First-principles data

r2SCAN run on YNi2B2C (yttrium nickel borocarbide) in I4/mmm, tetragonal finished: mean interband contribution to Im ε between 800 and 2500 nm = 19.1, average C_abs/V of a small sphere in water (λ = 700–1350 nm) = 6.94 μm² per μm³, average C_abs/V of a small sphere in water (λ = 400–700 nm) = 17.4 μm² per μm³